First-principles data

* GaCoCrC [P-3m1, no. 164]: r2SCAN magnetization M 0.00 Bohr magnetons per atom
* Pb3GeBr8 [R-3m, no. 166]: r2SCAN+rVV10 electric field gradient (EFG) Vzz at germanium nuclei 1.89 ×10²¹ V/m², η of the EFG at Ge 0.00, Ge quadrupolar coupling magnitude 8.94 MHz, highest-frequency Ge NQR line 1.49 MHz
* RhAgSe4 [P2/m, no. 10]: r2SCAN N_4d(EF) of Ag in states/(eV·Ag atom) 0.087, N_4d(EF) of Rh in states/(eV·Rh atom) 0.12, N_4p(EF) of Se in states/(eV·Se atom) 0.16
* BaTeS2 [Imm2, no. 44], n-type conduction: r2SCAN + spin-orbit coupling (remark: The undoped crystal's own electrons and holes change the coefficient by 10 μV/K or more up to 10¹⁸ per cm³ at 900 K, and the second set's often at heavier doping and lower temperature too. Those values hang on the gap, and on giving electrons and holes the same relaxation time. r2SCAN usually makes a gap too narrow. HSE06 gives these bands a gap of 1.64 eV) maximum PF/τ at room temperature 8.8 ×10¹⁰ W/(m K² s), maximum PF/τ at 600 K 26 ×10¹⁰ W/(m K² s), maximum PF/τ at 900 K 41 ×10¹⁰ W/(m K² s)
* Pd2NiTe6 [P-31m, no. 162]: r2SCAN+rVV10 E_exfol 37.8 meV Å⁻², exfoliation energy E_exf 174 meV atom⁻¹, single-layer ionisation potential 4.59 eV
* Sr2AuGa7 [P4mm]: r2SCAN N_4d(EF) of Sr in states/(eV·Sr atom) 0.23, N_5d(EF) of Au in states/(eV·Au atom) 0.086, N_4s(EF) of Ga in states/(eV·Ga atom) 0.047, N_4p(EF) of Ga in states/(eV·Ga atom) 0.26
* amorphous Ca20Si20O60: r2SCAN+rVV10 (remark: a learned potential made the glass) average Born effective charge of Ca 2.35 e, average Born effective charge of O -1.79 e, average Born effective charge of Si 3.01 e
* Ba2MgGe2O7 [P-421m]: r2SCAN rms displacement of Ba along c at 298 K 0.091 Å, square root of the mean-square displacement (MSD) of Ba along an axis normal to c at 298 K 0.093 Å, rms displacement of Mg along c at 298 K 0.092 Å, square root of the mean-square displacement (MSD) of Mg along an axis normal to c at 298 K 0.080 Å, rms displacement of Ge along c at 298 K 0.074 Å, square root of the mean-square displacement (MSD) of Ge along an axis normal to c at 298 K 0.077 Å
* RaCa4Te5 [C2/m]: r2SCAN+rVV10 shifted to the HSE06 gap theoretical optical absorption onset relative to Eg 0.72 eV, absorption threshold for vertical transitions at α = 10 μm⁻¹ 3.30 eV, linear absorption coefficient (direct transitions, 589 nm) 0.00 per μm, ideal solar conversion efficiency of a 0.5 micron thick PV cell without phonon-assisted absorption 3.5 %
* CoUBa2O6 [Fm-3m, no. 225]: HSE06 heat of formation -2.78 eV per atom
* MgCd4SSe4 [Imm2]: PBEsol lowest q = 0 optical phonon frequency ν_opt (minus sign if imaginary) 34.90 1/cm
* Ga2PbTe4 [Cccm, no. 66]: r2SCAN+SOC reciprocal of the direction-averaged inverse hole effective mass 0.450 m₀